DFT results

Task: estimate the DFT (PBEsol) result for D022 Al<sub>3</sub>Hf.
Answer: V/N 17 Å^3/atom

Q: What does PBEsol with the coupling to phonons give for LaRhSbO (P4/nmm)?
A: The electronic specific heat coefficient γ is 5.29 mJ/(mol K²).